With r²SCAN+rVV10, we obtain for orthorhombic CsCuO$_2$ in Cmcm a volume of the unit cell of 341.6 Å³ and a number of formula units Z of 4. With DFT (PBEsol), we obtain for Ge2Si9C5 in R3m a volume of the unit cell (hexagonal axes, 48 atoms) of 683.0 Å³. With r2SCAN meta-GGA, we obtain for hexagonal ReB$_3$ (rhenium triboride) in P6$_3$/mmc a volume of the unit cell of 66.08 Å³, a number of atoms in the cell of 8 and a volume per atom of 8.260 Å³. Calculations on tetragonal CaPtSi$_3$ in I4mm with r²SCAN+SOC yield a volume of the unit cell (10 atoms) of 175.5 Å³. Calculations on monoclinic In$_2$Sc$_3$P$_3$N$_2$ in C2/m with r2SCAN meta-GGA yield a volume of the unit cell (Z = 2) of 343.2 Å³. With SevenNet-l3i5 (machine-learned potential), we obtain for tetragonal CaCuFeGe$_2$ in I$\bar{4}$m2 (remark: not the ground state) a volume of the unit cell (10 atoms) of 173.8 Å³ and a volume per atom of 17.38 Å³. Calculations on TaSi2 in I4/mmm with DFT (PBEsol) yield a volume of the unit cell of 86.36 Å³ and a number of atoms in the cell of 6. Calculations on tetragonal BiAlO$_2$S in P4mm with DFT-LDA yield a volume of the unit cell (Z = 1) of 74.84 Å³ and a volume per atom of 14.97 Å³. With PET-MAD-S 1.6 (machine-learned potential), we obtain for InAlTe2 in I4/mcm a volume of the unit cell of 515.4 Å³ and a number of atoms in the cell of 16. With DFT (PBEsol), we obtain for anatase hafnium dioxide a volume of the unit cell of 165.1 Å³, a number of formula units Z of 4 and a volume per atom of 13.76 Å³. Calculations on orthorhombic FeCo$_4$Pt$_5$ in Pmmm with DFT (PBEsol) yield a volume of the unit cell of 130.5 Å³ and a number of formula units Z of 1. With r2SCAN meta-GGA, we obtain for rhombohedral bismuth(III) telluride in R$\bar{3}$m a volume of the unit cell (hexagonal axes, 15 atoms) of 548.2 Å³.